Calculated properties

[r²SCAN] SrInGaO4 (Pnma): cell volume V = 339.4 Å³, number of formula units Z = 4, volume per atom = 12.12 Å³
[r²SCAN] Co3GeSi5 (P3m1): cell volume V (Z = 1) = 115.5 Å³